crystal  space group  case  measured  method  remark  result
CuRhNiSb  F-43m  -  -  r2SCAN  elastically unstable  density 10.3 g/cm³
SnGaY2  P21/m  recoil-free γ-ray resonance absorption by tin-119  -  r2SCAN  -  isomer shift against CaSnO3 or SnO2 (Sn) 1.79 mm/s; quadrupole splitting (Sn) 0.78 mm/s; field gradient Vzz (Sn) -8.92 ×10²¹ V/m²; field gradient's asymmetry (Sn) 0.54
C14H12N2O4  P-1  -  -  HSE06  -  theoretical least direct gap 3.63 eV; theoretical band gap with spin-orbit coupling 3.61 eV
FrK2Cu3As2  R-3m  -  -  r²SCAN+SOC  -  r2SCAN gap with the coupling 1.21 eV
BiZn4As2  P1  -  -  rev-vdW-DF2  -  density of states within about 0.4 eV of the Fermi level 0.255 states/eV per atom
LaNiGa3  I-4m2  -  -  HSE06  -  density of states within about 0.2 eV of the Fermi level 0.352 states/eV per atom
zinc selenide  P42/mnm  -  ZnSe (F-43m): static permittivity = 9.1 (clamped)  PBEsol  -  static dielectric constant 9.6
In2SiS3  P-1  -  -  r²SCAN+SOC  -  undoped Seebeck coefficient (best conducting, 900 K) -211 μV/K; undoped Seebeck coefficient (second, 900 K) 106 μV/K; undoped Seebeck coefficient (third, 900 K) -289 μV/K
HfH2 on 6H-SiC(0001)  -  -  -  r²SCAN with HSE06 band edges  this method failed its lab check  electron barrier 1.47 eV; hole barrier 1.44 eV
BeHg3S4  I-42m  -  -  r²SCAN+rVV10, harmonic  -  lowest optical phonon at Γ (negative if imaginary) by r2SCAN 25 cm⁻¹; highest phonon at Γ without the LO shift by r2SCAN 504 cm⁻¹; lowest phonon among the waves that double the cell (negative if imaginary) by r2SCAN 20 cm⁻¹; most imaginary phonon (negative, or 0 if there is none) by r2SCAN 0 cm⁻¹; top of the phonon spectrum by r2SCAN 525 cm⁻¹; mean phonon frequency by r2SCAN 206 cm⁻¹
PmPbKBr6  P-31c  -  -  r²SCAN+rVV10 shifted to the HSE06 gap  -  refractive index at long wavelengths 1.88; electronic permittivity 3.53; refractive index at 589 nm 1.94; birefringence at long wavelengths 0.045; birefringence at 589 nm 0.054; Abbe number 22
CaSbO3  R-3  strained +4.5% in shear between [11-20] and [0001]  -  HSE06  -  reflectance at 589 nm 14.56 %; refractive index at 589 nm 2.234; extinction coefficient at 589 nm 0.000; refractive index at 193 nm 2.310; extinction coefficient at 193 nm 0.742
MoBi2O6  Cmce  -  -  r2SCAN  -  electrons per atom (filled shells, Bi 6s) 1.8; band centre from the valence band top (filled shells, Bi 6s) -7.98 eV; electrons per atom (filled shells, Bi 6p) 1.3; band centre from the valence band top (filled shells, Bi 6p) -3.32 eV; electrons per atom (filled shells, Mo 4d) 3.3; band centre from the valence band top (filled shells, Mo 4d) -4.37 eV
Ru6Nb7B8  P6/m  -  -  r2SCAN  -  mean phonon frequency (Nb) 218 cm-1; mean phonon frequency (Ru) 194 cm-1; mean phonon frequency (B) 543 cm-1
La2CuSe4O12  P21/c  neutral selenium monovacancy (V_{Se}), 4e (0.13, 0.17, 0.37), Se-rich environment  -  r2SCAN  -  unrelaxed formation energy 7.99 eV; change of net moment 0.0 μB
CuZnSc4Mg4  Cmmm  -  -  SCAN+rVV10  -  density of states within about 0.4 eV of the Fermi level 0.837 states/eV per atom
ZrHf3O8  I-42m  -  -  M06-SX  -  energy of mixing from HfO2 and ZrO2 in the P42/nmc structure 0.679 meV/atom
Pt2B  P63/mmc  -  -  HSE06  -  theoretical band gap 0.00 eV
HgNa2O2  I4/mmm  -1.5% [100] uniaxial strain  -  PET-OMAD-S+D3(BJ) (machine-learned potential)  -  mean lattice thermal conductivity at 300 K 7.527 W/(m K); lattice thermal conductivity across the c axis at 300 K 7.005 W/(m K); lattice thermal conductivity along the c axis at 300 K 8.570 W/(m K); mean lattice thermal conductivity at 300 K with a single isotope of each element 7.578 W/(m K)
Mn3Ta3C  P4/mmm  -  -  PBEsol+DMFT at 600 K with a fixed double counting, paramagnetic  -  paramagnet's gap by DMFT 0.0 eV; instantaneous local moment by DMFT 3.5 μB; lasting local moment by DMFT 3.23 μB
ZnTi3C  Cmcm  -  -  r2SCAN  -  states at the Fermi level per eV per atom of its element (Ti 3d) 0.86; states at the Fermi level per eV per atom of its element (Zn 3d) 0.025; states at the Fermi level per eV per atom of its element (C 2p) 0.038
Cu3MgSi2  Immm  -  -  r2SCAN  -  nearest neighbours (Cu–Si) 2.31 Å; nearest neighbours (Mg–Cu) 2.62 Å
Al3CuEr3Ge2  P-62m  -  -  r2SCAN  -  volume 19.0 Å³ per atom
SrPd6Cu6  Immm  -  -  r2SCAN  -  plasma frequency 4.08 eV; rms Fermi velocity 5.48 ×10⁵ m/s; resistivity times mean free path 17.6 ×10⁻¹⁶ Ω m²; lowest plasma frequency 3.93 eV; highest plasma frequency 4.31 eV; resistivity times mean free path along best axis 16.0 ×10⁻¹⁶ Ω m²
Zn2CaSrF8  I-4  -  -  r2SCAN  -  static dielectric constant 11.5
strontium gallate  Ama2  -  -  r2SCAN  -  electron mass (along c) 0.35 m_e; electron mass (along b) 0.39 m_e; electron mass (along a) 0.41 m_e
Al2Co3V  P4/mmm  -  -  PBEsol  -  transverse speed of sound in a polycrystal 3.633 km/s; elastic Debye temperature 536.4 K
VMn2C  Pnma  double counting: fixed, bands: r2scan, kelvin: 600  -  r²SCAN+DMFT at 600 K with a fixed double counting  -  magnetic ions' share of the states at the poorer edge of the gap by DMFT, taken as 0 if there is no gap or a wide band sets it 0.00 %
Sr2BaSi3O9  P-1  600 K  -  r2SCAN  -  frequency below which heat is carried in 100 nm grains (50%) 62 cm-1; frequency below which heat is carried in 100 nm grains (90%) 461 cm-1
Sm2O2CN2  P-3m1  sulfur atom occupying a nitrogen lattice site (S_{N})  -  r²SCAN with HSE06 band edges  further charges may be stable; 4f levels left out  transition level above valence band (+1/0) 2.92 eV; transition level below conduction band (+1/0) 2.13 eV; transition level above valence band (0/-1) 2.96 eV; transition level below conduction band (0/-1) 2.09 eV
UNa5Te5  C2/m  -  -  r²SCAN+rVV10  -  electron density of states mass 6.3 m_e; effective density of conduction states at 300 K 3.9e+20 per cm³; distance to the next conduction band of its spin 0.01 eV; hole mass 1.9 m_e; hole density of states mass 5.3 m_e; effective density of valence states at 300 K 3.1e+20 per cm³
zinc silicate  I-42d  platinum atom occupying a silicon lattice site (Pt_{Si}), 1/4 substitution  -  HSE06  doubtful: it includes the strain energy of another functional's geometry  substitution energy 11.30 eV